Calculated properties

r2SCAN+rVV10, harmonic predicts that TcGa2Sn [P2_1/c, monoclinic] has a r2SCAN first phonon gap ω<sub>top</sub>/ω<sub>bottom</sub> (no gap = 1) of 1, a vibrational zero-point energy at the r²SCAN level of 30.4 meV/atom and a DFT (r2SCAN) vibrational entropy at T = 298 K of 138.4 J/(mol K). r2SCAN+rVV10, harmonic predicts that Ge<sub>2</sub>Te<sub>3</sub> [C2/m] has a r2SCAN first phonon gap ω<sub>top</sub>/ω<sub>bottom</sub> (no gap = 1) of 1.05, a vibrational zero-point energy at the r²SCAN level of 23.8 meV/atom and a DFT (r2SCAN) vibrational entropy at T = 298 K of 224.5 J/(mol K). r2SCAN+rVV10, harmonic gives Cs2Ag2ZrTe4 [C222] a r2SCAN first phonon gap ω<sub>top</sub>/ω<sub>bottom</sub> (no gap = 1) of 1.09, a vibrational zero-point energy at the r²SCAN level of 17.5 meV/atom and a DFT (r2SCAN) vibrational entropy at T = 298 K of 445.5 J/(mol K). r2SCAN, harmonic gives LaAuAl4Ge2 [R-3m] (element: Au) a r2SCAN first phonon gap ω<sub>top</sub>/ω<sub>bottom</sub> (no gap = 1) of 1.17, a vibrational zero-point energy at the r²SCAN level of 36.4 meV/atom, a DFT (r2SCAN) vibrational entropy at T = 298 K of 243.2 J/(mol K), a r2SCAN Au-projected mean phonon frequency ⟨ω⟩ of 112 cm^-1, an Au-sublattice mean force constant at the r2SCAN level of 184 N/m and a single-axis r.m.s. atomic displacement √⟨u²⟩ of Au at T = 0 K (r2SCAN meta-GGA) of 0.0304 Å. r2SCAN, harmonic gives Mg<sub>2</sub>HgZnS<sub>4</sub> [I-42m] (element: Zn) a r2SCAN first phonon gap ω<sub>top</sub>/ω<sub>bottom</sub> (no gap = 1) of 1.03, a vibrational zero-point energy at the r²SCAN level of 39.9 meV/atom, a DFT (r2SCAN) vibrational entropy at T = 298 K of 245.6 J/(mol K), a r2SCAN Zn-projected mean phonon frequency ⟨ω⟩ of 145 cm^-1, a Zn-sublattice mean force constant at the r2SCAN level of 106 N/m and a single-axis r.m.s. atomic displacement √⟨u²⟩ of Zn at T = 0 K (r2SCAN meta-GGA) of 0.0489 Å. r2SCAN, harmonic predicts that Ag<sub>2</sub>HgSiSe<sub>4</sub> [I-42m] has a r2SCAN first phonon gap ω<sub>top</sub>/ω<sub>bottom</sub> (no gap = 1) of 1.17, a vibrational zero-point energy at the r²SCAN level of 26.2 meV/atom and a DFT (r2SCAN) vibrational entropy at T = 298 K of 351.2 J/(mol K). r2SCAN, harmonic predicts that MnPdAs [P-62m] has a r2SCAN first phonon gap ω<sub>top</sub>/ω<sub>bottom</sub> (no gap = 1) of 1.09, a vibrational zero-point energy at the r²SCAN level of 23.5 meV/atom and a DFT (r2SCAN) vibrational entropy at T = 298 K of 123.9 J/(mol K). r2SCAN, harmonic predicts that ordered Ta<sub>0.5</sub>Nb<sub>0.5</sub>C [R-3m] has a r2SCAN first phonon gap ω<sub>top</sub>/ω<sub>bottom</sub> (no gap = 1) of 2.32, a vibrational zero-point energy at the r²SCAN level of 69.7 meV/atom and a DFT (r2SCAN) vibrational entropy at T = 298 K of 39.2 J/(mol K). r2SCAN, harmonic gives ScVCoB<sub>6</sub> [Pbam] a r2SCAN first phonon gap ω<sub>top</sub>/ω<sub>bottom</sub> (no gap = 1) of 1.08, a vibrational zero-point energy at the r²SCAN level of 96.7 meV/atom and a DFT (r2SCAN) vibrational entropy at T = 298 K of 99.9 J/(mol K). r2SCAN, harmonic predicts that antifluorite Mg2Ge [Fm-3m] has a r2SCAN first phonon gap ω<sub>top</sub>/ω<sub>bottom</sub> (no gap = 1) of 1, a vibrational zero-point energy at the r²SCAN level of 36.5 meV/atom and a DFT (r2SCAN) vibrational entropy at T = 298 K of 86.7 J/(mol K). Experiment gives it a standard entropy of 20.67 cal/(mol K) (298 K). r2SCAN+rVV10, harmonic gives Zn<sub>2</sub>BeO<sub>3</sub> [Cmc2<sub>1</sub>] a r2SCAN first phonon gap ω<sub>top</sub>/ω<sub>bottom</sub> (no gap = 1) of 1.28, a vibrational zero-point energy at the r²SCAN level of 77.5 meV/atom and a DFT (r2SCAN) vibrational entropy at T = 298 K of 100.2 J/(mol K). r2SCAN, harmonic predicts that CaPd5 [P6/mmm] has a r2SCAN first phonon gap ω<sub>top</sub>/ω<sub>bottom</sub> (no gap = 1) of 1, a vibrational zero-point energy at the r²SCAN level of 25.4 meV/atom and a DFT (r2SCAN) vibrational entropy at T = 298 K of 232.8 J/(mol K). r2SCAN, harmonic gives BeCN2 [Cmc21] a r2SCAN first phonon gap ω<sub>top</sub>/ω<sub>bottom</sub> (no gap = 1) of 1.02, a vibrational zero-point energy at the r²SCAN level of 143.0 meV/atom and a DFT (r2SCAN) vibrational entropy at T = 298 K of 26.0 J/(mol K). r2SCAN, harmonic gives Li<sub>2</sub>CaMgAl<sub>2</sub>N<sub>4</sub> [Pc] a r2SCAN first phonon gap ω<sub>top</sub>/ω<sub>bottom</sub> (no gap = 1) of 1, a vibrational zero-point energy at the r²SCAN level of 78.5 meV/atom and a DFT (r2SCAN) vibrational entropy at T = 298 K of 145 J/(mol K). r2SCAN, harmonic gives Ga3AlN4 [Pmn21] a r2SCAN first phonon gap ω<sub>top</sub>/ω<sub>bottom</sub> (no gap = 1) of 1.16, a vibrational zero-point energy at the r²SCAN level of 83.4 meV/atom and a DFT (r2SCAN) vibrational entropy at T = 298 K of 115.2 J/(mol K). r2SCAN, harmonic gives monocalcium aluminate (CaAl<sub>2</sub>O<sub>4</sub>) [P2<sub>1</sub>/m] a r2SCAN first phonon gap ω<sub>top</sub>/ω<sub>bottom</sub> (no gap = 1) of 1, a vibrational zero-point energy at the r²SCAN level of 82.7 meV/atom and a DFT (r2SCAN) vibrational entropy at T = 298 K of 89.6 J/(mol K). Experiment gives CaAl2O4 (P21/c) a standard entropy of 114.2 J/(mol K) (298.15 K).